Simulation summary

At the DFT-PBEsol level, Ti4Ru2Fe4Ir2Zn3Ga in Fmm2 shows a volume of the unit cell (64 atoms) of 832.2 Å³ and a volume per atom of 13.00 Å³. At the DFT (r2SCAN) level, SmAg2Si2 in I4/mmm shows a volume of the conventional unit cell of 187.7 Å³, a number of formula units Z of 2 and a volume per atom of 18.77 Å³. At the DFT (r2SCAN) level, Co$_3$RuPtNi$_3$ in Fmmm shows a unit cell volume of 762.0 Å³ and a number of atoms in the cell of 64. According to DFT-PBEsol, LiTi2PbO6 in C2/c has a volume of the unit cell of 543.6 Å³, a number of formula units Z of 4 and a volume per atom of 13.59 Å³.